Computed values

RbY(SO4)2 (P-3) | r²SCAN shifted to the HSE06 gap | refractive index at 589 nm (across c) 1.56 | refractive index at 589 nm (along c) 1.57
ScCuAg2 (I-4m2) | DFT (r2SCAN) | field gradient Vzz (Sc) 1.93 ×10²¹ V/m² | field gradient's asymmetry (Sc) 0.00 | quadrupole coupling size (Sc) 10.2 MHz | highest NQR line (Sc) 2.20 MHz | field gradient Vzz (Cu) -1.57 ×10²¹ V/m² | field gradient's asymmetry (Cu) 0.00